DFT results

When orthorhombic iridium hexafluoride is calculated with r2SCAN+rVV10, the energy above hull is 0.0 meV/atom, the cohesive energy is 3.49 eV/atom, the density is 5.50 g/cm³ and the formation energy with spin-orbit coupling is -1.659 eV/atom. Experiment gives IrF6 (Pnma) a formation enthalpy of -580 kJ/mol, or -0.859 eV/atom (orthorhombic). Experiment gives IrF6 (phase not stated) a density of 4.8 g/cm³.

When tetragonal praseodymium silver silicide (PrAg2Si2) in I4/mmm is calculated with DFT (r2SCAN), the mean Bader charge (Pr) is 1.57 e, the mean Bader charge (Ag) is -0.36 e and the mean Bader charge (Si) is -0.42 e.

When hexagonal intermetallic PuAu2Zn3 in P6/mmm is calculated with DFT (r2SCAN), the unscreened plasma energy of free electrons is 4.90 eV, the least unscreened plasma energy over polarisations is 4.31 eV, the lowest plasmon is 9.42 eV, the plasmonic quality −ε1/ε2 at 633 nm is 0.65, the sunlight absorbed by an opaque piece is 33 % and the daylight through a 10 nm film is 32 %.

We ran r2SCAN+U on hexagonal potassium nickel trichloride in P63cm and found that its vibrational free energy (50 K) is 27 meV/atom, its vibrational free energy (100 K) is 22 meV/atom, its vibrational free energy (200 K) is -1 meV/atom, its vibrational free energy (298 K) is -35 meV/atom, its vibrational free energy (600 K) is -182 meV/atom and its vibrational free energy (1000 K) is -436 meV/atom.

We ran r2SCAN+rVV10 on monoclinic Tl3CaHgTa3O14 in C2/c and found that its net moment is 0.00 μB per atom.

We ran DFT (r2SCAN) on triclinic Ca(HSeO3)2·H2O in P-1 and found that its vibrational free energy (50 K) is 135 meV/atom, its vibrational free energy (100 K) is 133 meV/atom, its vibrational free energy (200 K) is 124 meV/atom, its vibrational free energy (298 K) is 109 meV/atom, its vibrational free energy (600 K) is 34 meV/atom and its vibrational free energy (1000 K) is -112 meV/atom.

When triclinic cesium calcium plutonium oxide (Cs2CaPu3O12) in P-1 is calculated with r2SCAN+U, the energy above hull is 38 meV/atom and the density is 6.04 g/cm³.

When orthorhombic (NH4)2Cd3(SO4)3(OH)2·2H2O in Cmc21 is calculated with r2SCAN+rVV10, the hole mass (along c) is 7.5 m_e, the hole mass (along b) is 20 m_e and the hole mass (along a) is 24 m_e.

When NH4MnPO4·H2O in Pmn21 is calculated with r2SCAN+U+rVV10, the field gradient Vzz (N) is 1.05 ×10²¹ V/m², the field gradient's asymmetry (N) is 0.81, the quadrupole coupling size (N) is 0.521 MHz, the highest NQR line (N) is 0.496 MHz, the field gradient Vzz (Mn) is 0.90 ×10²¹ V/m² and the field gradient's asymmetry (Mn) is 0.89.

When monoclinic magnesium neptunium zirconium nitride (Mg3NpZr2N6) in C2/m is calculated with DFT (r2SCAN), the net moment is 0.00 μB per atom.

We ran DFT (r2SCAN) on hexagonal intermetallic UPdGa in P-62m and found that its mean Bader basin volume (U) is 21.5 Å³, its mean Bader basin volume (Pd) is 21.0 Å³ and its mean Bader basin volume (Ga) is 17.3 Å³.

We ran DFT (r2SCAN) on tetragonal intermetallic V5Mo2Al in I4/mmm and found that its theoretical band gap is 0.00 eV.

When Ni6AsTe2 in I4mm is calculated with DFT (r2SCAN), the electrons per atom (filled shells, Te 5s) is 1.8, the band centre from the Fermi level (filled shells, Te 5s) is -12.61 eV, the electrons per atom (filled shells, Te 5p) is 4.3 and the band centre from the Fermi level (filled shells, Te 5p) is -4.66 eV.

We ran DFT (r2SCAN) on rhombohedral intermetallic CaNi2Sn in R-3m and found that its colour CIELAB (L*) is 71, its colour CIELAB (a*) is -3, its colour CIELAB (b*) is -4 and its colour CIELAB (C*) is 5.

We ran DFT (r2SCAN) on MgZr2N3 in Pnma (remark: 88% if the elements aren't told apart) and found that its share of the equilibrium shape on its main form of face is 54 %.

We ran DFT (PBEsol) on Sc5In2Al in I4/mmm and found that its theoretical band gap is 0.00 eV.